Calculated properties

[r2SCAN meta-GGA] Al2MnMo3C2 (Cm) (remark: another spin order may be lower): magnetic moment = 2.15 μB/formula unit
[r²SCAN+U] NiZrF6 (Fm-3m): magnetic moment = 0.00 μB/formula unit
[r2SCAN meta-GGA] Ga3Y10Si3 (P-62m): magnetic moment = 0.28 μB/formula unit
[LAK] SrP (P-62m): magnetic moment = 0.00 μB/formula unit